r²SCAN predicts that tetragonal Al2TeSe4 in No. 87 (-1% biaxial strain in the (001) plane) has a lowest ω_opt(Γ) (< 0 if imaginary) of 93.29 cm⁻¹, an average lattice thermal conductivity at 300 K of 4.714 W/(m·K), a κph(300 K) perpendicular to the c axis of 3.941 W/(m·K), a c-axis component of the lattice thermal conductivity tensor at 300 K of 6.261 W/(m·K) and an isotropic average of the lattice thermal conductivity tensor at 300 K in the absence of isotopic disorder of 4.832 W/(m·K).
PBEsol predicts that cubic NiLi7 intermetallic in No. 225 has a lowest ω_opt(Γ) (< 0 if imaginary) of 20.65 cm⁻¹.
r²SCAN gives monoclinic Ag3NbS2TeSe in No. 8 (+1% biaxial strain in the (001) plane) a lowest ω_opt(Γ) (< 0 if imaginary) of 39.66 cm⁻¹, a mean clamped-ion dielectric constant of 5.335 and a n∞ (orientational average) of 2.310.
r²SCAN gives cubic Ti3Sn intermetallic in No. 221 a lowest ω_opt(Γ) (< 0 if imaginary) of 161.4 cm⁻¹.